{"formula": "SiO2", "sg": "I41/amd", "experiment": "SiO2 (amorphous): linear thermal expansion coefficient 0.55 10⁻⁶/K (bulk); SiO2 (amorphous, quartz glass): heat capacity 45.3 J/(mol K); SiO2 (quartz, P3121): Grüneisen parameter 0.667, standard entropy 41.84 J/(mol K) (298.15 K)", "xc": "r2SCAN", "lowest Γ-point phonon frequency excluding acoustic modes (imaginary reported as negative) [cm^-1]": 355.3, "average linear CTE at 300 K [ppm/°C]": 3.320, "Grüneisen parameter at 300 K": 0.919, "Cp (300 K) [J/(mol K)]": 42.12, "S_298.15 [J/(mol K)]": 27.228}
{"formula": "CsCd(NO2)3", "sg": "R3", "xc": "r2SCAN", "entropy of lattice vibrations at 50 K [J/(mol K)]": 41, "entropy of lattice vibrations at 100 K [J/(mol K)]": 113, "entropy of lattice vibrations at 200 K [J/(mol K)]": 222, "entropy of lattice vibrations at 298 K [J/(mol K)]": 297, "entropy of lattice vibrations at 600 K [J/(mol K)]": 449, "entropy of lattice vibrations at 1000 K [J/(mol K)]": 575}
{"formula": "Mg6Cu16Si7-type Hf6Ni16Ge7", "xc": "r2SCAN", "hull distance [meV per atom]": 0.0, "E_coh [eV atom⁻¹]": 5.41, "total DOS at the Fermi energy [per eV per atom]": 0.52, "unrenormalized Sommerfeld coefficient γ_0 [mJ/(mol K²)]": 35.7, "ρ_calc [g/cc]": 10.99, "formation energy with SOC [eV atom⁻¹]": -0.593}
{"formula": "Sc3Ir2Au", "sg": "P4/mmm", "xc": "r2SCAN", "hull distance [meV per atom]": 4, "E_coh [eV atom⁻¹]": 5.99, "total DOS at the Fermi energy [per eV per atom]": 0.37, "unrenormalized Sommerfeld coefficient γ_0 [mJ/(mol K²)]": 5.22, "ρ_calc [g/cc]": 11.32, "formation energy with SOC [eV atom⁻¹]": -1.032}
{"formula": "Y4Sb3As", "sg": "Pm-3m", "xc": "PET-OMAD-S (machine-learned potential)", "average linear CTE at 300 K [ppm/°C]": 12.37, "Grüneisen parameter at 300 K": 1.584, "Cp (300 K) [J/(mol K)]": 196.08, "S_298.15 [J/(mol K)]": 311.68}
{"formula": "YCoC", "sg": "P4/mmm", "experiment": "YCoC (P42/mmc): band gap 0 eV (a metal, no gap), Sommerfeld coefficient 14.01 mJ/(mol K²)", "xc": "PBEsol+DMFT at 600 K with a fixed double counting, paramagnetic", "energy gap from paramagnetic DMFT [eV]": 0.0, "correlation-induced mass enhancement calculated with DMFT": 2.53, "DMFT electronic specific heat coefficient per formula unit [mJ/(mol K²)]": 28.0, "maximum DMFT instantaneous local moment √⟨m_z²⟩ [μ_B]": 1.55, "max. long-lived local moment m_z (DMFT, PM phase) [μ_B]": 0.70}
{"formula": "PdAu6Ga", "sg": "I4/mmm", "xc": "PBEsol+DMFT", "electronic specific heat coefficient C_el/T [mJ/(mol K²)]": 5.352}
{"formula": "HfAlB4", "sg": "P6/mmm", "xc": "r2SCAN", "hull distance [meV per atom]": 91, "E_coh [eV atom⁻¹]": 6.26, "total DOS at the Fermi energy [per eV per atom]": 0.21, "unrenormalized Sommerfeld coefficient γ_0 [mJ/(mol K²)]": 3.00, "ρ_calc [g/cc]": 7.48, "formation energy with SOC [eV atom⁻¹]": -0.475}
{"formula": "Sc7Rh3", "sg": "P63mc", "xc": "r2SCAN", "hull distance [meV per atom]": 34, "E_coh [eV atom⁻¹]": 5.09, "total DOS at the Fermi energy [per eV per atom]": 0.63, "unrenormalized Sommerfeld coefficient γ_0 [mJ/(mol K²)]": 14.8, "ρ_calc [g/cc]": 4.99}
{"formula": "La2ScPt3Al4", "sg": "P-4m2", "xc": "r2SCAN", "hull distance [meV per atom]": 110, "E_coh [eV atom⁻¹]": 5.33, "total DOS at the Fermi energy [per eV per atom]": 0.66, "unrenormalized Sommerfeld coefficient γ_0 [mJ/(mol K²)]": 15.6, "ρ_calc [g/cc]": 8.19, "formation energy with SOC [eV atom⁻¹]": -1.000}
{"formula": "Mg4Ta2Ni3Pd3", "sg": "P4/mmm", "xc": "PBEsol+DMFT", "electronic specific heat coefficient C_el/T [mJ/(mol K²)]": 15.22}
{"formula": "Ba2LaPd9", "sg": "R-3m", "xc": "r2SCAN", "hull distance [meV per atom]": 19, "E_coh [eV atom⁻¹]": 4.34, "total DOS at the Fermi energy [per eV per atom]": 0.45, "unrenormalized Sommerfeld coefficient γ_0 [mJ/(mol K²)]": 12.8, "ρ_calc [g/cc]": 9.52}
{"formula": "BaHfRuAs2", "sg": "I-4m2", "xc": "PBEsol+DMFT", "electronic specific heat coefficient C_el/T [mJ/(mol K²)]": 7.730}
{"formula": "BaIrRhCu(11-20) surface", "sg": "R3m", "case": "6.5 Å film", "xc": "PBEsol+DMFT", "electronic specific heat coefficient C_el/T [mJ/(mol K²)]": 9.892}
{"formula": "Y6P2SeS3", "sg": "C2/m", "xc": "r2SCAN", "hull distance [meV per atom]": 11, "E_coh [eV atom⁻¹]": 5.72, "total DOS at the Fermi energy [per eV per atom]": 0.31, "unrenormalized Sommerfeld coefficient γ_0 [mJ/(mol K²)]": 8.8, "ρ_calc [g/cc]": 4.80}
{"formula": "MgZrO3", "sg": "R3c", "xc": "first-order quasi-harmonic phonons in HSE06 (with r2SCAN's k-mesh correction)", "HSE06-calculated bulk modulus in the Reuss approximation at T = 300 K [GPa]": 158.6, "linear expansion coefficient α averaged over 300–1000 K with the HSE06 hybrid functional [ppm/°C]": 9.6, "orientationally averaged CLTE at T = 300 K calculated with HSE06 [ppm/°C]": 8.0, "average Grüneisen parameter at 300 K (HSE06)": 1.40, "specific heat at constant pressure at 300 K calculated with HSE06 [J/(mol K)]": 96.0, "rate of pressure rise with temperature at constant volume (HSE06, 300 K) [MPa/K]": 3.84}
{"formula": "Cu2GaBSe4", "sg": "I-4", "xc": "PET-OMAD-S (machine-learned potential)", "average linear CTE at 300 K [ppm/°C]": 7.617, "Grüneisen parameter at 300 K": 0.923, "Cp (300 K) [J/(mol K)]": 180.96, "S_298.15 [J/(mol K)]": 256.40}
{"formula": "Co2Ag(10-11) surface", "sg": "P-3m1", "case": "4.5 Å film", "xc": "PBEsol+DMFT", "electronic specific heat coefficient C_el/T [mJ/(mol K²)]": 95.40}
{"formula": "Zr4GaC2Bi", "sg": "P-6m2", "xc": "r2SCAN", "hull distance [meV per atom]": 38, "E_coh [eV atom⁻¹]": 6.17, "total DOS at the Fermi energy [per eV per atom]": 0.29, "unrenormalized Sommerfeld coefficient γ_0 [mJ/(mol K²)]": 5.44, "ρ_calc [g/cc]": 7.75, "formation energy with SOC [eV atom⁻¹]": -0.777}
{"formula": "Sr2Cu5Ga4", "sg": "Fmmm", "xc": "r2SCAN", "hull distance [meV per atom]": 73, "E_coh [eV atom⁻¹]": 3.38, "total DOS at the Fermi energy [per eV per atom]": 0.38, "unrenormalized Sommerfeld coefficient γ_0 [mJ/(mol K²)]": 9.9, "ρ_calc [g/cc]": 6.33}
{"formula": "Zr2MoPd", "sg": "P4/mmm", "xc": "r2SCAN", "hull distance [meV per atom]": 66, "E_coh [eV atom⁻¹]": 5.62, "total DOS at the Fermi energy [per eV per atom]": 0.82, "unrenormalized Sommerfeld coefficient γ_0 [mJ/(mol K²)]": 7.68, "ρ_calc [g/cc]": 8.68}
{"formula": "SnBiAs2", "sg": "R3m", "xc": "r2SCAN+rVV10", "hull distance [meV per atom]": 117, "E_coh [eV atom⁻¹]": 2.99, "total DOS at the Fermi energy [per eV per atom]": 0.51, "unrenormalized Sommerfeld coefficient γ_0 [mJ/(mol K²)]": 4.80, "ρ_calc [g/cc]": 7.43, "formation energy with SOC [eV atom⁻¹]": 0.073}
{"formula": "Pd2Pt6Zn", "sg": "P42/mnm", "xc": "r2SCAN", "hull distance [meV per atom]": 4, "E_coh [eV atom⁻¹]": 5.06, "total DOS at the Fermi energy [per eV per atom]": 0.93, "unrenormalized Sommerfeld coefficient γ_0 [mJ/(mol K²)]": 19.62, "ρ_calc [g/cc]": 17.88, "formation energy with SOC [eV atom⁻¹]": -0.186}
{"formula": "a-SiC0.695 (mass density 2.348 g cm⁻³)", "xc": "r2SCAN+rVV10", "remark": "a learned potential made the glass", "vibrational entropy at 300 K [k_B per atom]": 1.58, "zero-point energy [meV per atom]": 89.3}